MoSi (No. 62)
functional: r2SCAN
mean Bader charge (Mo): 0.25 e
mean Bader charge (Si): -0.25 e